Calculated properties

crystal  symmetry  theory  result
Al$_{16}$CdO$_{32}$Sn$_{7}$  Pm  r2SCANh  conventional cell volume (Z = 1) 776.2 Å³
Mn$_{2}$O$_{7}$W  P-1  r2SCAN+U+rVV10  unit cell volume (Z = 8) 801.6 Å³; volume per atom 10.02 Å³
Ag$_{2}$AlGaSe$_{4}$  I-4  HSEsol  volume of the conventional unit cell 385.0 Å³; number of atoms in the cell 16; volume per atom 24.06 Å³
disodium peroxide  P-6m2  r2SCAN+D3(BJ)-ATM  unit cell volume (4 atoms) 49.15 Å³; volume per atom 12.29 Å³
Cl$_{6}$SnZr  R-3  LDA  cell volume (hexagonal axes) 607.4 Å³; number of atoms in the cell 24
Ag$_{2}$CdPb  Fm-3m  PBEsol  unit-cell volume 332.0 Å³; number of formula units Z 4
HfO$_{8}$Si$_{2}$Sn  Pmmm  MACE-MPA-0 (machine-learned potential)  unit cell volume 122.9 Å³; number of atoms in the cell 12; volume per atom 10.24 Å³
scheelite-type barium tungsten oxide  -  PBE  unit cell volume 413.5 Å³; number of atoms in the cell 24
Cu5Sn  Cmmm  PET-OMat-S (machine-learned potential)  unit cell volume (12 atoms) 163.0 Å³
PPdSr  P2$_{1}$3  PET-OMat-S (machine-learned potential)  volume of the conventional unit cell 269.7 Å³; number of atoms in the cell 12
yttrium monoantimonide  Immm  SevenNet-l3i5 (machine-learned potential)  conventional cell volume (4 atoms) 120.0 Å³
MoSiO4  Cmmm  PBEsol  conventional cell volume 111.6 Å³; number of atoms in the cell 12
CO2  C2221  r2SCAN  cell volume (Z = 8) 187.9 Å³
SbSnV$_{6}$  Pm-3  PET-OMat-S (machine-learned potential)  volume of the conventional unit cell 121.2 Å³; number of atoms in the cell 8; volume per atom 15.16 Å³
Cu$_{9}$Ni$_{3}$Sr  C2/m  r2SCAN  cell volume 338.5 Å³; number of atoms in the cell 26; volume per atom 13.02 Å³
alpha-quartz GeO2  P3121  LDA+U  cell volume (Z = 3) 116.5 Å³